* tetragonal GaPO$_{4}$ (I$\bar{4}$, #82): SevenNet-l3i5 (machine-learned potential) conventional cell volume (Z = 2) 187.4 Å³
* beta-cristobalite-type GeO$_{2}$ (I$\bar{4}$2d, #122): WC conventional cell volume 193.0 Å³, number of atoms in the cell 12
* monoclinic Zr$_{3}$HfSiN$_{2}$ (C2, #5): PET-MAD-S 1.6 (machine-learned potential) conventional cell volume 228.4 Å³, number of formula units Z 2
* monoclinic PdPt$_{3}$Ge$_{2}$Si$_{2}$ (Pm, #6): PET-OMat-S (machine-learned potential) conventional cell volume (8 atoms) 128.1 Å³
* tetragonal Na$_{2}$KCsTe$_{2}$ (P4mm, #99): DFT (r2SCAN) conventional cell volume 229.4 Å³, number of formula units Z 1
* Hf6In5 (P63/mmc): SevenNet-0 (machine-learned potential) conventional cell volume 502.0 Å³, number of atoms in the cell 22
* orthorhombic TiGeSi (Fdd2, #43): PET-MAD-S 1.6 (machine-learned potential) conventional cell volume 356.1 Å³, number of atoms in the cell 24
* Li4IrCu (I422): BEEF-vdW conventional cell volume 188.7 Å³, number of formula units Z 2
* tetragonal Al$_{2}$Cu$_{2}$Pd$_{2}$TiHf (P$\bar{4}$m2, #115): DFT (PBEsol) conventional cell volume 117.9 Å³, number of formula units Z 1
* rhombohedral VMgBr$_{6}$ (R$\bar{3}$, #148): MACE-MPA-0 (machine-learned potential) conventional cell volume (hexagonal axes, 24 atoms) 656.7 Å³
* trigonal PtTe$_{2}$ (P$\bar{3}$m1, #164): HSE06+D3(BJ) conventional cell volume 69.23 Å³, number of formula units Z 1, volume per atom 23.08 Å³
* Zr5AlPb3 (P63/mcm): DFT (r2SCAN) conventional cell volume 400.9 Å³, number of atoms in the cell 18, volume per atom 22.27 Å³